With r2SCAN+rVV10, we obtain for Na2Zr(OH)6 [P-3] a crystallographic density D$_{x}$ of 2.82 g/cm3, a decomposition energy ΔE$_{d}$ (compound minus competing phases) of 11 meV/atom and a cohesive energy (E$_{coh}$) of 4.41 eV atom⁻¹. Calculations on Nb$_{3}$WB$_{4}$ [Pm] with r²SCAN yield an EFG tensor eigenvalue V$_{zz}$ for W of -3.13 ×10²¹ V/m² and an asymmetry parameter η of the W EFG tensor of 0.16. With GGA-PBEsol, we obtain for RbNaPtC$_{6}$N$_{6}$ [P312] a shear sound speed (polycrystalline) of 1.669 km/s and an elastic Debye temperature θ$_{D}$ of 205.7 K. Calculations on Y$_{6}$BiP$_{2}$S$_{3}$ [C2/m] with r²SCAN yield an EFG tensor eigenvalue V$_{zz}$ for Bi of -3.45 ×10²¹ V/m², an asymmetry parameter η of the Bi EFG tensor of 0.16, a magnitude of C$_{Q}$(Bi) of 35.2 MHz, a highest NQR transition frequency for Bi of 5.85 MHz, an EFG tensor eigenvalue V$_{zz}$ for P of 0.74 ×10²¹ V/m² and an asymmetry parameter η of the P EFG tensor of 0.26. With r2SCAN+U, we obtain for Ba2NpO5 [C2/c] a net magnetization of 0.0 μ_B/atom. Calculations on CoSn [Pm$\bar{3}$m] (in the CoAl lattice) with GGA-PBEsol yield an elastic stiffness c44 of 182.9 GPa, a polycrystalline Poisson's ratio ν (Hill average) of 0.384, a speed of sound (longitudinal, polycrystalline) of 7.067 km/s, a shear sound speed (polycrystalline) of 3.066 km/s and an elastic Debye temperature θ$_{D}$ of 460.2 K. Calculations on Cr$_{5}$Ge$_{3}$ [I4/mcm] with r²SCAN yield a net magnetization of 0.0 μ_B/atom. Calculations on Na(H$_{2}$S)(SeH) [C2/m] with r2SCAN+rVV10 yield a ΔH$_{f}$ of -0.4 eV atom⁻¹.